Q: What does MACE-MPA-0 (machine-learned potential) give for Sn3Pb5O8 in Cm?
A: The volume of the unit cell (Z = 2) is 671.9 Å³.

Task: estimate the r2SCAN meta-GGA result for trigonal In2 Mn1 Ni2 in P-3m1.
Answer: cell volume V 82.00 Å³ and number of atoms in the cell 5

Q: What does vdW-DF-C09 give for cotunnite (PbCl2) in Pnma?
A: The conventional cell volume is 303.7 Å³ and the number of atoms in the cell is 12.

Q: What does OFR2 give for hexagonal As2 Cu1 Na2 Ni1 in P-6m2?
A: The cell volume V (Z = 1) is 116.7 Å³.

Task: estimate the r²SCAN+D3(BJ) result for orthorhombic Al1 P1 S4 in I222.
Answer: unit cell volume 290.1 Å³ and number of atoms in the cell 12

Q: What does r²SCAN+SOC give for hexagonal Cs1 S2 Sc1 in P6_3/mmc?
A: The volume of the unit cell is 207.1 Å³ and the number of formula units Z is 2.

Task: estimate the r2SCAN meta-GGA result for monoclinic Cu2 Ga2 S1 Se3 in C2.
Answer: cell volume V 335.3 Å³ and number of formula units Z 2

Q: What does r2SCAN meta-GGA give for KSrTiOsO6 in F-43m?
A: The volume of the conventional unit cell is 478.0 Å³ and the number of formula units Z is 4.

Q: What does HSE06 hybrid DFT give for Ga4Al3SbAs6 in R3m?
A: The unit cell volume (hexagonal axes) is 998.3 Å³ and the number of formula units Z is 3.

Q: What does r2SCAN meta-GGA give for ScMg3 in P-3m1?
A: The unit cell volume (8 atoms) is 187.0 Å³ and the volume per atom is 23.38 Å³.

Q: What does r2SCAN meta-GGA give for HfTiAl2 in I4/mmm?
A: The unit cell volume (8 atoms) is 139.0 Å³.

Q: What does DFT (PBEsol) give for orthorhombic Cu1 Y1 Zn1 in Cmcm?
A: The unit cell volume is 214.9 Å³ and the number of atoms in the cell is 12.

Task: estimate the DFT (PBEsol) result for gamma-TiAl in P4/mmm.
Answer: volume of the conventional unit cell (2 atoms) 31.55 Å³ and volume per atom 15.78 Å³

Task: estimate the optB86b-vdW result for hexagonal Hf1 Se6 Zr5 in P-62m.
Answer: unit-cell volume (12 atoms) 269.6 Å³

Task: estimate the DFT-LDA result for hexagonal Te1 Zn1 in P6_422.
Answer: cell volume (Z = 3) 150.9 Å³ and volume per atom 25.16 Å³

Q: What does r²SCAN+rVV10 give for triclinic Am1 I2 S2 in P-1?
A: The unit cell volume (Z = 2) is 334.9 Å³ and the volume per atom is 33.49 Å³.

Q: What does r2SCAN meta-GGA give for SrPbLa2Ni2Ru2O12 in P-1?
A: The conventional cell volume (80 atoms) is 971.2 Å³.

Q: What does PBE+D3(BJ) give for beta-In2Se3 in R-3m?
A: The cell volume V (hexagonal axes, 15 atoms) is 372.1 Å³ and the volume per atom is 24.81 Å³.

Task: estimate the PET-OMat-S (machine-learned potential) result for HfS2 in Pca21.
Answer: unit cell volume (Z = 4) 238.5 Å³

Task: estimate the OFR2 result for monoclinic Ni7 Ti3 in C2/m.
Answer: unit cell volume 233.6 Å³, number of formula units Z 2 and volume per atom 11.68 Å³

Task: estimate the r²SCAN+rVV10 result for tetragonal Pb1 S4 Si1 in P-4m2.
Answer: cell volume (6 atoms) 143.0 Å³

Task: estimate the PET-OMat-S (machine-learned potential) result for tetragonal Au1 Ga2 K1 Te4 in I-4 (remark: doubtful: it relaxed to a cell whose proportions differ from the given one's by over 8%).
Answer: unit cell volume 558.8 Å³, number of atoms in the cell 16 and volume per atom 34.93 Å³

Q: What does r2SCAN meta-GGA give for orthorhombic Cd2 Pt1 Sr1 in Cmcm?
A: The cell volume is 384.2 Å³ and the number of formula units Z is 4.

Q: What does DFT (PBEsol) give for orthorhombic I4 Li2 Mg1 in Imma?
A: The cell volume (28 atoms) is 820.5 Å³ and the volume per atom is 29.30 Å³.

Task: estimate the r2SCAN meta-GGA result for Y2AlGe2 in P4/mbm.
Answer: volume of the conventional unit cell (10 atoms) 210.6 Å³

Task: estimate the PET-OMAD-S+D3(BJ) (machine-learned potential) result for Hf2TiS5Se in Cm.
Answer: cell volume V (18 atoms) 351.8 Å³

Q: What does optB86b-vdW give for monoclinic Hf1 Ta2 Te6 in C2/m?
A: The unit cell volume is 495.4 Å³ and the number of formula units Z is 2.

Q: What does r²SCAN+U give for monoclinic F1 Li2 O2 V1 in C2/m?
A: The volume of the unit cell is 104.0 Å³ and the number of formula units Z is 2.

Task: estimate the r2SCAN meta-GGA result for rhombohedral Al1 Ga1 In3 N5 in R3m.
Answer: unit-cell volume (hexagonal axes) 410.5 Å³ and number of formula units Z 3

Task: estimate the rev-vdW-DF2 result for orthorhombic Br1 Cs1 I2 Pb1 in Pnma.
Answer: cell volume 895.4 Å³, number of formula units Z 4 and volume per atom 44.77 Å³

Task: estimate the r2SCAN meta-GGA result for tetragonal As4 Fe3 Mn5 in P-42m.
Answer: volume of the conventional unit cell 178.3 Å³ and number of formula units Z 1

Q: What does PET-MAD-S 1.6 (machine-learned potential) give for trigonal In4 Pb1 in P-3m1?
A: The cell volume is 136.6 Å³, the number of atoms in the cell is 5 and the volume per atom is 27.31 Å³.